First-principles data

With r²SCAN, we obtain for EuHP4O12 (space group P-1) an incompressibility of 33 GPa.